Simulation summary

VASP (r2SCAN) gives Si-doped GaAs (1×10¹³ cm⁻³) under +0.26% strain (remark: the next with an even envelope) a splitting to the next level of 10.6 meV.